First-principles data

We ran r²SCAN on the (211) surface of ScNi2B2C (P4/mmm) (no spin) and found that its surface energy is 2.1 J/m².

When the (01-11) surface of ZrMnAs2 (P-3m1) is calculated with r²SCAN, the surface energy is 0.6 J/m².

When the (011) face of IrIn2 (Fddd, orthorhombic) (top layer In, then Ir) is calculated with r²SCAN, the surface energy is 0.8 J/m².

We ran GGA-PBEsol on the (001) face of MnGaSn (I4/mmm, tetragonal) (slab thickness = 6.1 Å) and found that its surface energy is 1.0 J/m².

We ran r²SCAN on the (311) face of TaCu3Po4 (P-43m, cubic) (remark: perhaps lowered by a distortion) and found that its surface energy is 0.4 J/m².

When the (110) face of RuPt5 (P4/mmm, tetragonal) (slab thickness = 5.8 Å) is calculated with GGA-PBEsol, the surface energy is 2.4 J/m².

When the (100) surface of B19 TiPd (Pmma) (13.6 Å film) is calculated with HSE06 (remark: doubtful: it includes the strain energy of another functional's geometry), the surface energy is 1.9 J/m².

We ran vdW-DF2 on the (110) surface of Rb2Co2NiS4 (Fmmm) (9.8 Å film) (remark: doubtful: it includes the strain energy of another functional's geometry) and found that its surface energy is 0.7 J/m².

We ran r²SCAN on the (010) face of Cs2Bi2O5 (Imma, orthorhombic) and found that its surface energy is 0.3 J/m².

When the (210) surface of MoRuP (Pnma) is calculated with r2SCAN+rVV10, the surface energy is 2.4 J/m².

When the (11-20) face of Cd3ZnS2Te2 (P3m1, trigonal) (slab thickness = 4.3 Å) is calculated with r2SCAN+SOC (remark: doubtful: it includes the strain energy of another functional's geometry), the surface energy is 0.2 J/m².

We ran r2SCAN+rVV10 on the (010) surface of GeSi3C4 (Pmn21) and found that its surface energy is 2.6 J/m².